At the Boltzmann equation in r2SCAN+rVV10 level, MgBi2Te4 [R-3m] shows a lowest directional κ_L at 300 K (r2SCAN, phonon BTE) of 0.63 W m⁻¹ K⁻¹, a mean relative spectral width of the phonon modes at 300 K from Boltzmann transport theory at the r²SCAN level of 3.67 % and a directionally averaged lattice thermal conductivity κ_L at 300 K from the r2SCAN phonon BTE of 1.45 W m⁻¹ K⁻¹.
According to HSE06 + SOC, hole transport in Nb3TaLi4O12 [R3] has a Seebeck coefficient (1e+18 cm⁻³ doping, 600 K) of 836 uV/K, a Seebeck coefficient (1e+19 cm⁻³ doping, 600 K) of 637 uV/K, a Seebeck coefficient (1e+20 cm⁻³ doping, 600 K) of 440 uV/K and a Seebeck coefficient (1e+21 cm⁻³ doping, 600 K) of 251 uV/K.
According to r²SCAN, LiCdPO4 [Pnma] has an electron effective mass m_e* along the a direction of 0.43 mₑ, an electron mass parallel to the b-axis of 0.43 mₑ and an effective electron mass in the c direction of 0.58 mₑ.
At the r2SCAN+rVV10 level, Cu(NO3)2·6H2O [P-1] shows a K/μ of 2.35, a longitudinal sound velocity of 4.32 km/s, a transverse elastic wave velocity v_t of 2.25 km/s, a Debye-averaged speed of sound of 2.52 km/s, a T_Debye of 372 K and a κ_ph,min of 1.2 W m⁻¹ K⁻¹.
According to MACE-MPA-0 (machine-learned potential), Bi2Zr3Sb [Cmcm] has a shear modulus (VRH average) of 55.36 GPa, a VRH Young's modulus of 135.3 GPa, a Poisson's ratio (Hill) of 0.222, an aggregate compressional wave velocity V_P of 4.131 km/s, a polycrystalline shear wave velocity of 2.470 km/s and a Θ_D (elastic) of 279.0 K.
According to PET-OMat-S (machine-learned potential), the (010) face of Nb5Te [Cmmm] (film thickness 13.7 Å) has a surface energy γ of 2.52 J/m2.
According to r2SCAN+rVV10, Sn(BF4)I [C2/m] has an effective hole mass along the crystallographic c axis of 1.0 mₑ, a hole effective mass along b of 7.7 mₑ and a hole effective mass along a* of 13 mₑ.
According to r²SCAN, W3CsBr3Cl4 [R3] has a shear modulus G of 4 GPa and a Young's modulus of 10 GPa.